Simulation summary

Crystal  Space group  Theory  Isochoric heat capacity C$_{V}$ at T = 50 K [J/(mol K)]  Isochoric heat capacity C$_{V}$ at T = 100 K [J/(mol K)]  Isochoric heat capacity C$_{V}$ at T = 200 K [J/(mol K)]  Isochoric heat capacity C$_{V}$ at T = 298 K [J/(mol K)]  Isochoric heat capacity C$_{V}$ at T = 600 K [J/(mol K)]  Isochoric heat capacity C$_{V}$ at T = 1000 K [J/(mol K)]  lab value
strontium metaniobate (SrNb2O6)  C2/m  r2SCAN meta-GGA  29.7  77.4  138.6  171.0  207.0  217.8  SrNb2O6 (P21/c): heat capacity = 170.2 J/(mol K) (298.15 K)
Sr3CoIrO6  C2/c  r²SCAN+U  45  114  194  229  261  270  -
ordered MgTe$_{0.5}$S$_{0.5}$  R3m  r²SCAN+rVV10  13.2  27.0  41.0  45.4  48.8  49.4  -
BiMn$_{2}$O$_{6}$P  Pnma  r²SCAN+U  41  89  151  185  226  240  -
Mo$_{3}$Bi$_{10}$O$_{24}$  C2  r2SCAN meta-GGA  233  418  640  747  866  899  -
Hg3Te2Cl2  I213  r²SCAN+rVV10  103.6  147.0  166.6  170.8  173.6  174.3  -
BeTe  F-43m  r2SCAN meta-GGA  12.2  22.0  34.8  41.4  47.4  49.0  -
Ba2CoMoO6  Fm-3m  r²SCAN+U  39  98  170  203  235  244  -
Al$_{2}$Ga$_{2}$GeO$_{8}$  C2/m  r2SCAN meta-GGA  16  64  160  221  290  311  -
CuFeSb  P4/nmm  r2SCAN meta-GGA  24.6  52.2  67.8  71.4  74.1  74.4  -
YBi2Cu2O4Se2  I4/mmm  r²SCAN+rVV10  73  144  213  242  265  271  -
VCr$_{3}$AlS$_{8}$  R3m  r2SCAN meta-GGA  39  129  240  281  312  320  -
AlSiTe  R$\bar{3}$m  r²SCAN+rVV10  19.2  36.6  57.6  65.7  72.3  73.8  -
barium bromide phosphate (Ba5(PO4)3Br)  P6$_{3}$/m  r2SCAN meta-GGA  122  231  328  386  470  502  -
Nb4CrSi3  I4/mcm  r2SCAN meta-GGA  23.2  86.4  152.8  175.2  192.8  196.8  -
Cu3TaTe4  P-43m  r²SCAN+rVV10  80.0  146.4  183.2  192.0  197.6  199.2  -